Computed values

Compound & Symmetry & Theory & Result \\
\hline
B1 caesium chloride & - & PBEsol & unit-cell volume (8 atoms) 326.8 Å³; volume per atom 40.84 Å³ \\
AgCu$_{2}$Ir & C2/m, No. 12 & SevenNet-l3i5 (machine-learned potential) & unit-cell volume (8 atoms) 113.9 Å³; volume per atom 14.24 Å³ \\
Cl$_{4}$Cs$_{2}$SeZr & Cmcm, No. 63 & r²SCAN & unit-cell volume 1193 Å³; number of atoms in the cell 32 \\
CaIrO3 & P6322 & HSE06 & unit-cell volume (10 atoms) 135.0 Å³ \\
Br$_{8}$KPd$_{8}$Se$_{4}$ & P-4m2, No. 115 & r²SCAN & unit-cell volume 577.3 Å³; number of formula units Z 1; volume per atom 27.49 Å³ \\
As$_{3}$BiPSc$_{5}$ & Imm2, No. 44 & r²SCAN & unit-cell volume (20 atoms) 430.1 Å³ \\
CsCa(CN)3 & Fm-3m & r2SCAN+rVV10 & unit-cell volume 1801 Å³; number of atoms in the cell 64 \\
NbW$_{2}$ & P-3m1, No. 164 & PET-MAD-S 1.6 (machine-learned potential) & unit-cell volume 49.86 Å³; number of formula units Z 1 \\